triclinic C9H15N5O3 [P-1] / r2SCAN+rVV10 / conventional cell volume (64 atoms) 506.9 Å³
orthorhombic Mg2La3Cd [Amm2] / PET-OMat-S (machine-learned potential) / conventional cell volume (Z = 2) 355.0 Å³ / volume per atom 29.58 Å³
orthorhombic PdAu2In3 [Cmmm] / PET-OMAD-S (machine-learned potential) (remark: doubtful: it relaxed to a cell whose proportions differ from the given one's by over 8%) / conventional cell volume 491.3 Å³ / number of atoms in the cell 24
thiospinel CuNi2S4 / r2SCAN / conventional cell volume 863.7 Å³ / number of atoms in the cell 56
trigonal AuScSe2 [P3m1] / PBEsol (remark: doubtful) / conventional cell volume 98.28 Å³ / number of formula units Z 1
monoclinic Li3LuAt6 [C2] / r2SCAN+rVV10 / conventional cell volume (20 atoms) 707.4 Å³
V2CuAl3 [P63/mmc] / r2SCAN / conventional cell volume 171.8 Å³ / number of atoms in the cell 12
tetragonal PtPdAuGa [P4mm] / PBEsol / conventional cell volume 60.20 Å³ / number of formula units Z 1 / volume per atom 15.05 Å³
tetragonal Hf2MnRh [P4/mmm] / r2SCAN / conventional cell volume 65.08 Å³ / number of formula units Z 1
Ga2Te2Se [I41md] / HSE06 / conventional cell volume (20 atoms) 702.5 Å³
tetragonal CuGaSiTe4 [I-4] / MACE-MPA-0 (machine-learned potential) / conventional cell volume (14 atoms) 422.4 Å³
pyrargyrite (Ag3SbS3) / r2SCAN+rVV10 / conventional cell volume (hexagonal axes) 920.2 Å³ / number of formula units Z 6 / volume per atom 21.91 Å³
orthorhombic Sr5GeP2 [P2_12_12_1] / r2SCAN / conventional cell volume (Z = 4) 1015 Å³
orthorhombic Ba2Ir2CoRhB4 [C222] / HSE06 / conventional cell volume (20 atoms) 340.2 Å³ / volume per atom 17.01 Å³
tetragonal Zr4Mo [I4/m] / r2SCAN / conventional cell volume (Z = 2) 215.4 Å³ / volume per atom 21.54 Å³
Zn2GaSbN4 [Pc] / r2SCAN+D4 / conventional cell volume (16 atoms) 197.1 Å³
Y2Cr2S5 [R-3m] / r2SCAN+rVV10 / conventional cell volume (hexagonal axes) 578.1 Å³ / number of formula units Z 3 / volume per atom 21.41 Å³
hexagonal LaCmCl6 [P-6] / HSE06 / conventional cell volume 208.6 Å³ / number of atoms in the cell 8
2H-Si0.5Ge0.5 / PBEsol / conventional cell volume (4 atoms) 85.82 Å³
Cd3Zn5Te8 [R3m] / PET-MAD-S 1.6 (machine-learned potential) / conventional cell volume (hexagonal axes) 1485 Å³ / number of formula units Z 3
tetragonal BaCu2O2 [I4_1/amd] / PBEsol / conventional cell volume 321.7 Å³ / number of atoms in the cell 20
trigonal Pb2CdS2Se [P-3m1] / PET-OMAD-S (machine-learned potential) / conventional cell volume 146.2 Å³ / number of formula units Z 1
cubic In4AsN3 [P-43m] / CHGNet 0.3.0 (machine-learned potential) / conventional cell volume (Z = 1) 151.9 Å³
triclinic Na5Li3Fe2O10 [P-1] / r2SCAN+U / conventional cell volume 202.6 Å³ / number of atoms in the cell 20
monoclinic SrHgS2 [C2/m] / r2SCAN / conventional cell volume 229.4 Å³ / number of atoms in the cell 8
monoclinic Li2CoN [C2/m] / r2SCAN / conventional cell volume (32 atoms) 368.0 Å³
tetragonal Hg2SiTe4 [I-4] / r2SCAN+rVV10 / conventional cell volume (Z = 2) 448.7 Å³ / volume per atom 32.05 Å³
YInAlN3 [Imm2] / PBEsol / conventional cell volume 141.7 Å³ / number of formula units Z 2
orthorhombic Zn3O2S [Imm2] / MACE-MPA-0 (machine-learned potential) / conventional cell volume (12 atoms) 173.3 Å³
rhombohedral Bi2Se3 [R-3m] / LDA / conventional cell volume (hexagonal axes) 407.9 Å³ / number of atoms in the cell 15
rhombohedral Hf2NiAl3 [R-3m] / r2SCAN / conventional cell volume (hexagonal axes) 289.6 Å³ / number of atoms in the cell 18 / volume per atom 16.09 Å³
rhombohedral PtCu3 [R-3m] / SOGGA / conventional cell volume (hexagonal axes, 12 atoms) 148.9 Å³